Simulation summary

crystal  symmetry  functional  correction by AFQMC to the cohesive energy [eV per atom]
Na2HgSe2  I4/mmm, No. 139  AFQMC on cohesion (against r²SCAN)  0.05
Au3BO4  C2  AFQMC on cohesion (against r²SCAN)  -0.14